DFT results

According to DFT-PBEsol, NaLiIn2Se4 (I-4) has a unit cell volume of 450.9 Å³ and a number of formula units Z of 2.
According to r2SCAN+rVV10, Tl2PtBrCl3 (Amm2) has a cell volume of 424.6 Å³ and a number of atoms in the cell of 14.
According to DFT-r2SCAN, Nb2CoAl3 (P6_3/mmc) has a unit cell volume of 176.3 Å³ and a number of atoms in the cell of 12.
According to DFT-r2SCAN, La2RuIr3 (P63/mmc) has a unit-cell volume (12 atoms) of 227.7 Å³.